Simulation summary

We ran r2SCAN on BiSc7In8Se16 (C2/m, #12) and found that its unit cell volume (64 atoms) is 1667 Å³ and its volume per atom is 26.04 Å³.